DFT results

* FeGaV₃Se₈ (R3m): r2SCAN meta-GGA total spin moment per formula unit 0.00 μB
* WAs₂Se₂ (P3m1): r²SCAN+rVV10 total spin moment per formula unit 0.00 μB
* Cr₂(CN₂)₃ (C2/m): r2SCAN meta-GGA total spin moment per formula unit 0.00 μB
* AgAuCF₆ (P1): r²SCAN+rVV10 total spin moment per formula unit 0.00 μB
* YBi₂O₄F (R3̄m): HSE06+D3 total spin moment per formula unit 0.00 μB
* Nb₃Si (I4̄): r2SCAN meta-GGA total spin moment per formula unit 0.00 μB
* CoRhIr₂ (P4/mmm): r2SCAN meta-GGA total spin moment per formula unit 2.09 μB
* ZnNi₄O₈ (Imm2): r²SCAN+U total spin moment per formula unit 2.00 μB
* Nb₂Co₃NiSi₄ (P4̄m2): DFT-LDA total spin moment per formula unit 0.00 μB
* BaSeF (C2/m): r²SCAN+rVV10 total spin moment per formula unit 0.00 μB
* Th₅Ir₂H₈O₆ (I4/mmm): r²SCAN+rVV10 (remark: the magnetic order is undecided) total spin moment per formula unit 0.61 μB
* Ta₂MoC₃ (Immm): r2SCAN meta-GGA total spin moment per formula unit 0.00 μB
* Zn₂GaSe₃Cl (P1): DFT-LDA total spin moment per formula unit 0.00 μB
* CaO: r2SCAN meta-GGA total spin moment per formula unit 0.00 μB
* Rb₃Mn₄Fe₂Sb₆ (C2/m): r2SCAN meta-GGA total spin moment per formula unit 0.00 μB
* FeAl₂F₉ (P3̄m1): r2SCAN meta-GGA total spin moment per formula unit 0.00 μB